Computed values

| formula | symmetry | system | functional | remark | result | observed |
|---|---|---|---|---|---|---|
| CaAgTl2Cl5 | Cmc2_1 | - | r2SCAN with spin–orbit coupling | - | valence spin splitting 88 meV; valence spin splitting coefficient α 0.61 eV Å; conduction spin splitting 24 meV | - |
| In2ScBiO6 | R3 | - | r²SCAN | - | energy above hull 78 meV/atom; cohesive energy 4.95 eV/atom; density 7.23 g/cm³; formation energy with spin-orbit coupling -2.082 eV/atom | - |
| SiC | P3m1 | uniaxial strain ∥ [11-20]: -1.5% | GGA-PBEsol | - | energy relative to the unstrained cell 3.469 meV/atom; uniaxial stress, positive in tension -7.240 GPa | - |
| HgSe2 | C2/c | - | r2SCAN+rVV10 | - | net magnetic moment 0.00 μB/atom | - |
| NpPaNa2O6 | P2_1/c | - | r²SCAN | - | net magnetic moment 0.20 μB/atom | - |
| SnCuRhTi | F-43m | - | r²SCAN | elastically unstable | elastic constant (C11) 167 GPa; elastic constant (C12) 172 GPa; elastic constant (C44) 72.8 GPa | - |
| Er2HfS5 | Pnma | Er vacancy, in the growth that favours it most | r2SCAN with HSE06 band edges | - | formation energy with Fermi level in mid gap 1.15 eV | - |
| Ni4Fe5 | I4/mmm | - | r²SCAN | - | density 8.37 g/cm³; energy above competing phases 43 meV/atom; cohesive energy 4.71 eV/atom; states at Fermi level 0.43 per eV per atom | - |
| WNiO4 | C2/m | - | r2SCAN+U | - | magnetisation 0.31 T | - |
| powellite (MoCaO4) | - | at 8 gigapascals | HSE06+BSE | - | binding energy of the lowest direct exciton 1.227 eV; energy of the lowest bright exciton 4.035 eV; refractive index at 589 nm with excitons 2.133 | MoCaO4 (powellite, tetragonal, I41/a) at ambient pressure: refractive index = 1.974 (at 589 nm) |
| Ag/ZnSe(001) | - | - | r²SCAN | - | interface energy 0.756 J/m² | - |
| TaZr3C2N2 | R-3m | -1.5% biaxial strain parallel to (0001) | GGA-PBEsol | - | lowest optical phonon at the zone centre (negative if imaginary) 118.0 cm⁻¹ | - |